Simulation summary

With HSE, we obtain for BaSn2S3 in I4/mmm a conventional cell volume of 333.1 Å³, a number of formula units Z of 2 and a volume per atom of 27.76 Å³.